[MACE-MPA-0 (machine-learned potential)] RuCo2Ni2 (space group R-3m, No. 166): cell volume (hexagonal axes) = 176.9 Å³, number of formula units Z = 3
[r2SCAN+rVV10] PrIrTe (space group F-43m): cell volume (Z = 4) = 298.8 Å³
[Stillinger-Weber (force field)] ordered Cd0.5Hg0.5Se (space group P-4m2, No. 115): cell volume = 111.7 Å³, number of atoms in the cell = 4
[r2SCAN+rVV10] LaSiBi2 (space group P4/mmm): cell volume = 110.2 Å³, number of atoms in the cell = 4, volume per atom = 27.55 Å³